First-principles data

r2SCAN+rVV10 gives Co5SiP2 in #1 (remark: the magnetic order is undecided) a largest atom-resolved magnetic moment of 0.75 Bohr magnetons.

r2SCAN+rVV10 predicts that FeP3N6 in #137 has a largest atom-resolved magnetic moment of 3.78 Bohr magnetons, a μ_0M of 0.00 T and an energy change from FM to the most stable non-FM ordering of -46 meV per magnetic atom.

r2SCAN+rVV10 predicts that MnRu2Se5 in #36 has a largest atom-resolved magnetic moment of 3.92 Bohr magnetons, a μ_0M of 0.00 T and an energy change from FM to the most stable non-FM ordering of -126 meV per magnetic atom.

DFT-r2SCAN gives CdRuO4 in #13 a largest atom-resolved magnetic moment of 0.79 Bohr magnetons, a μ_0M of 0.00 T and an energy change from FM to the most stable non-FM ordering of -47 meV per magnetic atom.

r2SCAN+rVV10 predicts that K3GdI6 in #5 (remark: the magnetic order is undecided) has a largest atom-resolved magnetic moment of 7.00 Bohr magnetons, a μ_0M of 0.18 T and an energy change from FM to the most stable non-FM ordering of 0.0 meV per magnetic atom.

r2SCAN+rVV10 predicts that Co2Te3 in R-3 has a largest atom-resolved magnetic moment of 1.83 Bohr magnetons, a μ_0M of 0.00 T, a magnitude of the spin polarization at the Fermi level of 0.00 % and an energy change from FM to the most stable non-FM ordering of -5 meV per magnetic atom.

r2SCAN+U gives cryolite-type trisodium hexafluorochromate (remark: the magnetic order is undecided) a largest atom-resolved magnetic moment of 2.41 Bohr magnetons, a μ_0M of 0.29 T and an energy change from FM to the most stable non-FM ordering of 0.0 meV per magnetic atom.

r2SCAN+rVV10 gives MgZnNiPtS4 in #1 a largest atom-resolved magnetic moment of 1.38 Bohr magnetons, a μ_0M of 0.00 T and an energy change from FM to the most stable non-FM ordering of -25 meV per magnetic atom.